Formula  Symmetry  Method  Result
Al₂SbAs  P4̄m2  LDA  cell volume 102.5 Å³; number of atoms in the cell 4
calcium hafnate  R3̄  HSE06  cell volume V (hexagonal axes) 406.3 Å³; number of formula units Z 6